When Hf₂ZrNi₉ in P6₃/mmc, hexagonal is calculated with r²SCAN, the magnetic moment per atom is 0.00 Bohr magnetons per atom.
When disilver selenide (Ag₂Se) in C2/m, monoclinic is calculated with r²SCAN, the ε∞ (r2SCAN) is 7.28.
When Zr on Ba's site in Ba2ZrTiO6 in Fm-3m (in the growth that favours it most) is calculated with r2SCAN with HSE06 band edges (remark: further charges may be stable), the E_form at the VBM (q = +2) is -4.59 eV and the E_form at the VBM (q = +1) is -0.91 eV.
When the 121Sb Mössbauer spectrum of BaCaLaSbO6 in P-1 is calculated with r²SCAN, the mean isomer shift δ with respect to InSb is 7.99 mm/s.